Computed values

Formula & Space group & Case & Theory & Remark & r2SCAN dissociative adsorption energy of H$_{2}$ (adjacent fragments) [eV] \\
\hline
V12Ni & R-3m & (10-11) surface & r²SCAN & on (10−11), next to V & -1.52 \\